Simulation summary

## wurtzite ZnTe
r2SCAN+rVV10 results
hydrostatic piezoelectric coefficient: 0.7 pC/N
least principal strain coefficient in a field along the polar axis: -0.2 pC/N
largest piezoelectric shear coefficient: 0.87 pC/N
largest coupling of a shear thickness vibration: 0.0 %